First-principles data

DFT (r2SCAN) run on Cu2MgGeSe4 (#121) finished: band gap pressure coefficient = 59.0 meV/GPa, calculated slope of Eg versus the natural logarithm of volume = -3.73 eV, calculated aV (lowest direct gap) = -3.73 eV, bulk modulus of elasticity = 63.2 GPa
DFT (r2SCAN) run on RuO2F (#52) finished: band gap pressure coefficient = -30.0 meV/GPa, calculated slope of Eg versus the natural logarithm of volume = 1.19 eV, calculated aV (lowest direct gap) = 1.52 eV, logarithmic derivative of the magnetic moment with respect to volume = 0.05, bulk modulus of elasticity = 39.5 GPa
DFT (r2SCAN) run on SrCaZnP2 (#36) finished: band gap pressure coefficient = -32.1 meV/GPa, calculated slope of Eg versus the natural logarithm of volume = 1.69 eV, bulk modulus of elasticity = 52.7 GPa
DFT (r2SCAN) run on Ca2IrH5 (#107) finished: band gap pressure coefficient = 0.2 meV/GPa, calculated slope of Eg versus the natural logarithm of volume = -0.01 eV, calculated aV (lowest direct gap) = -0.01 eV, bulk modulus of elasticity = 55.8 GPa
r2SCAN+U run on K2NiF6 (#225) finished: band gap pressure coefficient = -17.5 meV/GPa, calculated slope of Eg versus the natural logarithm of volume = 0.44 eV, calculated aV (lowest direct gap) = 0.40 eV, bulk modulus of elasticity = 25.3 GPa
DFT (r2SCAN) run on Dion–Jacobson CsBa2Nb3O10 finished: band gap pressure coefficient = -20.6 meV/GPa, calculated slope of Eg versus the natural logarithm of volume = 1.70 eV, calculated aV (lowest direct gap) = 1.56 eV, bulk modulus of elasticity = 82.6 GPa
r2SCAN+rVV10 run on Na2SrZnSb2 (#26) finished: band gap pressure coefficient = 46.4 meV/GPa, calculated slope of Eg versus the natural logarithm of volume = -1.59 eV, calculated aV (lowest direct gap) = -1.59 eV, bulk modulus of elasticity = 34.2 GPa
r2SCAN+rVV10 run on AgF2 (#64) finished: band gap pressure coefficient = -11.0 meV/GPa, calculated slope of Eg versus the natural logarithm of volume = 0.65 eV, calculated aV (lowest direct gap) = -0.03 eV, logarithmic derivative of the magnetic moment with respect to volume = -0.29, bulk modulus of elasticity = 59.7 GPa
r2SCAN+U run on CaMnTeO6 (#149) finished: band gap pressure coefficient = 22.7 meV/GPa, calculated slope of Eg versus the natural logarithm of volume = -2.41 eV, calculated aV (lowest direct gap) = -2.42 eV, logarithmic derivative of the magnetic moment with respect to volume = 0.25, bulk modulus of elasticity = 106 GPa
r2SCAN+rVV10 run on C20H17ClN2O4 (#1) finished: band gap pressure coefficient = -34.2 meV/GPa, calculated slope of Eg versus the natural logarithm of volume = 0.46 eV, bulk modulus of elasticity = 13.6 GPa
DFT (r2SCAN) run on Sr2ZnGe2OS6 (#113) finished: band gap pressure coefficient = 40.2 meV/GPa, calculated slope of Eg versus the natural logarithm of volume = -1.99 eV, calculated aV (lowest direct gap) = -1.99 eV, bulk modulus of elasticity = 49.5 GPa
DFT (r2SCAN) run on BiRhO3 (#62) finished: band gap pressure coefficient = 6.9 meV/GPa, calculated slope of Eg versus the natural logarithm of volume = -1.33 eV, calculated aV (lowest direct gap) = -1.46 eV, bulk modulus of elasticity = 192 GPa
DFT (r2SCAN) run on Pr3ReO8 (#14) (remark: 4f levels left out) finished: band gap pressure coefficient = -12.3 meV/GPa, calculated slope of Eg versus the natural logarithm of volume = 1.69 eV, calculated aV (lowest direct gap) = 1.86 eV, bulk modulus of elasticity = 137 GPa
DFT (r2SCAN) run on Sr2V2O7 (#36) finished: band gap pressure coefficient = 10.0 meV/GPa, calculated slope of Eg versus the natural logarithm of volume = -0.87 eV, calculated aV (lowest direct gap) = -2.73 eV, bulk modulus of elasticity = 86.7 GPa
r2SCAN+rVV10 run on ZrSnSe4 (#44) finished: band gap pressure coefficient = -241 meV/GPa, calculated slope of Eg versus the natural logarithm of volume = 6.08 eV, calculated aV (lowest direct gap) = 4.23 eV, bulk modulus of elasticity = 25.2 GPa
DFT (r2SCAN) run on YBiWO6 (#163) finished: band gap pressure coefficient = -40.1 meV/GPa, calculated slope of Eg versus the natural logarithm of volume = 4.82 eV, bulk modulus of elasticity = 120 GPa
r2SCAN+U run on PtCrSbO6 (#102) finished: band gap pressure coefficient = 19.8 meV/GPa, calculated slope of Eg versus the natural logarithm of volume = -4.60 eV, calculated aV (lowest direct gap) = -4.60 eV, logarithmic derivative of the magnetic moment with respect to volume = 0.16, bulk modulus of elasticity = 233 GPa
DFT (r2SCAN) run on Rb2SrCr2O8 (#166) finished: band gap pressure coefficient = 0.1 meV/GPa, calculated slope of Eg versus the natural logarithm of volume = 0.00 eV, calculated aV (lowest direct gap) = -0.17 eV, bulk modulus of elasticity = 42.6 GPa
r2SCAN+rVV10 run on Sn2Sb2Te4S (P-3m1) finished: band gap pressure coefficient = -134 meV/GPa, calculated slope of Eg versus the natural logarithm of volume = 4.63 eV, calculated aV (lowest direct gap) = 4.63 eV, bulk modulus of elasticity = 34.5 GPa
r2SCAN+U run on BaCo3(CO3)4 (#146) finished: band gap pressure coefficient = 11.9 meV/GPa, calculated slope of Eg versus the natural logarithm of volume = -1.00 eV, calculated aV (lowest direct gap) = -1.01 eV, logarithmic derivative of the magnetic moment with respect to volume = 0.02, bulk modulus of elasticity = 83.8 GPa
r2SCAN+rVV10 run on AuAlS2 (Pccm) finished: band gap pressure coefficient = -231 meV/GPa, calculated slope of Eg versus the natural logarithm of volume = 4.82 eV, calculated aV (lowest direct gap) = 3.04 eV, bulk modulus of elasticity = 20.8 GPa
r2SCAN+U run on ZnMnSnO4 (#91) finished: band gap pressure coefficient = 11.3 meV/GPa, calculated slope of Eg versus the natural logarithm of volume = -1.75 eV, calculated aV (lowest direct gap) = -1.60 eV, logarithmic derivative of the magnetic moment with respect to volume = 0.10, bulk modulus of elasticity = 154 GPa
r2SCAN+rVV10 run on C12H12CdO6 (#20) finished: band gap pressure coefficient = -172 meV/GPa, calculated slope of Eg versus the natural logarithm of volume = 2.62 eV, calculated aV (lowest direct gap) = 2.49 eV, bulk modulus of elasticity = 15.3 GPa
DFT (r2SCAN) run on Cu2CdSiTeS3 (#8) finished: band gap pressure coefficient = 45.4 meV/GPa, calculated slope of Eg versus the natural logarithm of volume = -3.24 eV, calculated aV (lowest direct gap) = -3.22 eV, bulk modulus of elasticity = 71.4 GPa